DFT results

1. trigonal Ni3GeS5 (space group No. 156): r2SCAN+rVV10 unit cell volume (72 atoms) 1189 Å³
2. triclinic AlBrI2 (space group No. 2): LDA unit cell volume 291.1 Å³, number of atoms in the cell 8, volume per atom 36.38 Å³
3. Rb2GeClBr5 (space group I4mm): r2SCAN unit cell volume 574.3 Å³, number of formula units Z 2
4. tetragonal MgHCl (space group No. 129): r2SCAN unit cell volume (Z = 2) 87.66 Å³
5. rhombohedral Zn3Hg2Se5 (space group No. 160): r2SCAN unit cell volume (hexagonal axes) 760.4 Å³, number of formula units Z 3, volume per atom 25.35 Å³
6. monoclinic Ag3Cu3Sn2 (space group No. 6): PET-MAD-S 1.6 (machine-learned potential) unit cell volume 132.5 Å³, number of atoms in the cell 8
7. tetragonal Cr4BeGaSi2 (space group No. 140): r2SCAN unit cell volume (Z = 4) 400.6 Å³
8. tetragonal ScH2F (space group No. 123): PET-MAD-S 1.6 (machine-learned potential) unit cell volume 61.05 Å³, number of atoms in the cell 4
9. trigonal Ca7Pd8GeTe8O48 (space group No. 143): r2SCANh unit cell volume 920.2 Å³, number of formula units Z 1
10. monoclinic Ba2CP2Br2 (space group No. 12): r2SCAN unit cell volume (Z = 2) 468.7 Å³
11. monoclinic SnGeS3 (space group No. 14): rev-vdW-DF2 unit cell volume 487.6 Å³, number of atoms in the cell 20
12. Fe4Ga (space group I4/m): r2SCAN unit cell volume 121.9 Å³, number of atoms in the cell 10
13. trigonal Mg5RuTe36O78 (space group No. 143): r2SCAN unit cell volume 1727 Å³, number of atoms in the cell 120
14. hexagonal NbMoN2 (space group No. 187): PBEsol unit cell volume 81.50 Å³, number of atoms in the cell 8
15. cubic Rb2KP (space group No. 216): LAK unit cell volume 530.7 Å³, number of formula units Z 4
16. orthorhombic Na5AuSb2 (space group No. 51): r2SCAN+rVV10 unit cell volume 424.5 Å³, number of atoms in the cell 16
17. (C4H4N2)(C2I2) (space group P-1): r2SCAN+rVV10 unit cell volume 211.4 Å³, number of atoms in the cell 14
18. tetragonal Ni2GaAl (space group No. 123): WC unit cell volume 47.62 Å³, number of formula units Z 1
19. tetragonal Be2CuGaSe4 (space group No. 121): MACE-MPA-0+D3(BJ) (machine-learned potential) unit cell volume (Z = 2) 307.5 Å³
20. orthorhombic C5H9LuN2O8 (space group No. 20): r2SCAN+rVV10 unit cell volume 987.0 Å³, number of atoms in the cell 100
21. tetragonal MnCo2Al3 (space group No. 123): SOGGA unit cell volume (Z = 1) 69.65 Å³
22. cubic Pb (space group No. 225): MS2 unit cell volume (4 atoms) 119.4 Å³, volume per atom 29.84 Å³
23. hexagonal TiSiC2 (space group No. 186): SevenNet-0 (machine-learned potential) unit cell volume (Z = 2) 92.77 Å³
24. orthorhombic CoNiSi (space group No. 62): r2SCAN unit cell volume (Z = 4) 127.6 Å³